DFT results

| crystal | symmetry | theory | result |
|---|---|---|---|
| CaYMn₄Ge₄ | #123 | DFT (r2SCAN) | mean Bader basin volume (Ca) 14.0 Å³; mean Bader basin volume (Y) 16.2 Å³; mean Bader basin volume (Mn) 14.6 Å³; mean Bader basin volume (Ge) 24.1 Å³ |
| Tl₂Cu₂Zr₃S₈ | #12 | DFT (r2SCAN) | mean Bader basin volume (Tl) 28.4 Å³; mean Bader basin volume (Cu) 12.4 Å³; mean Bader basin volume (Zr) 12.4 Å³; mean Bader basin volume (S) 27.5 Å³ |
| Fe₃Ni₁₂Al | #123 | DFT (r2SCAN) | mean Bader basin volume (Fe) 10.1 Å³; mean Bader basin volume (Ni) 11.6 Å³; mean Bader basin volume (Al) 5.0 Å³ |
| Y₂Pd₂Al₃ | #12 | DFT (r2SCAN) | mean Bader basin volume (Y) 16.3 Å³; mean Bader basin volume (Pd) 29.3 Å³; mean Bader basin volume (Al) 14.9 Å³ |
| Ag₂RuF₈ | #12 | DFT (r2SCAN) | mean Bader basin volume (Ag) 17.6 Å³; mean Bader basin volume (Ru) 9.4 Å³; mean Bader basin volume (F) 14.7 Å³ |
| Sc₃Mg₃PtAu₂ | #189 | DFT (r2SCAN) | mean Bader basin volume (Sc) 12.5 Å³; mean Bader basin volume (Mg) 6.5 Å³; mean Bader basin volume (Pt) 43.5 Å³; mean Bader basin volume (Au) 38.6 Å³ |
| NiGaSn | F-43m | DFT (r2SCAN) | mean Bader basin volume (Ni) 14.8 Å³; mean Bader basin volume (Ga) 16.1 Å³; mean Bader basin volume (Sn) 20.8 Å³ |
| Sr2Pt4Sb3As | P-4m2 | DFT (r2SCAN) | mean Bader basin volume (Sr) 18.9 Å³; mean Bader basin volume (Pt) 25.0 Å³; mean Bader basin volume (Sb) 22.7 Å³; mean Bader basin volume (As) 20.3 Å³ |
| C₁₆H₁₄N₄O | #4 | r²SCAN+rVV10 | mean Bader basin volume (C) 11.2 Å³; mean Bader basin volume (H) 6.1 Å³; mean Bader basin volume (O) 14.4 Å³; mean Bader basin volume (N) 12.1 Å³ |
| KAg₂Br₄ | #15 | r²SCAN+rVV10 | mean Bader basin volume (K) 20.9 Å³; mean Bader basin volume (Ag) 20.6 Å³; mean Bader basin volume (Br) 35.2 Å³ |
| V₁₂PtGa₃ | #47 | DFT (r2SCAN) | mean Bader basin volume (V) 12.0 Å³; mean Bader basin volume (Pt) 22.3 Å³; mean Bader basin volume (Ga) 17.4 Å³ |
| Zr₂FeCo | #225 | DFT (r2SCAN) | mean Bader basin volume (Zr) 14.4 Å³; mean Bader basin volume (Fe) 18.5 Å³; mean Bader basin volume (Co) 18.2 Å³ |
| Rb3AlSb2 | Ibam | r²SCAN+rVV10 | mean Bader basin volume (Rb) 33.4 Å³; mean Bader basin volume (Al) 11.8 Å³; mean Bader basin volume (Sb) 61.9 Å³ |
| scandium tellurate | #150 | DFT (r2SCAN) | mean Bader basin volume (Sc) 8.6 Å³; mean Bader basin volume (Te) 8.2 Å³; mean Bader basin volume (O) 13.5 Å³ |
| Sc2V4Si5 | Ibam | DFT (r2SCAN) | mean Bader basin volume (Sc) 10.3 Å³; mean Bader basin volume (V) 11.1 Å³; mean Bader basin volume (Si) 18.6 Å³ |
| Na2Ni3F8 | C2/m | r²SCAN+U | mean Bader basin volume (Na) 8.6 Å³; mean Bader basin volume (Ni) 8.8 Å³; mean Bader basin volume (F) 14.7 Å³ |
| SrGaAl3 | I4mm | DFT (r2SCAN) | mean Bader basin volume (Sr) 19.4 Å³; mean Bader basin volume (Ga) 31.2 Å³; mean Bader basin volume (Al) 19.0 Å³ |
| Pr₂PdGa₁₂ | #125 | DFT (r2SCAN) | mean Bader basin volume (Pr) 21.7 Å³; mean Bader basin volume (Pd) 19.5 Å³; mean Bader basin volume (Ga) 18.7 Å³ |
| BaPd₂BiAs | #11 | DFT (r2SCAN) | mean Bader basin volume (Ba) 25.9 Å³; mean Bader basin volume (Pd) 21.6 Å³; mean Bader basin volume (Bi) 28.8 Å³; mean Bader basin volume (As) 21.9 Å³ |
| Bi₂TeO₅ | #14 | DFT (r2SCAN) | mean Bader basin volume (Bi) 19.6 Å³; mean Bader basin volume (Te) 18.4 Å³; mean Bader basin volume (O) 15.3 Å³ |
| Rb₇GdFe₆O₂(PO₄)₈ | #2 | r²SCAN+U | mean Bader basin volume (Rb) 27.0 Å³; mean Bader basin volume (Gd) 14.8 Å³; mean Bader basin volume (Fe) 8.3 Å³; mean Bader basin volume (P) 2.8 Å³; mean Bader basin volume (O) 16.1 Å³ |
| Y₃RhB₇ | #63 | DFT (r2SCAN) | mean Bader basin volume (Y) 13.8 Å³; mean Bader basin volume (Rh) 14.6 Å³; mean Bader basin volume (B) 10.5 Å³ |
| Y₄ScSe₇ | #8 | r²SCAN+rVV10 | mean Bader basin volume (Y) 15.3 Å³; mean Bader basin volume (Sc) 11.2 Å³; mean Bader basin volume (Se) 32.2 Å³ |
| Ag3Ga4 | C2/m | DFT (r2SCAN) | mean Bader basin volume (Ag) 18.9 Å³; mean Bader basin volume (Ga) 17.2 Å³ |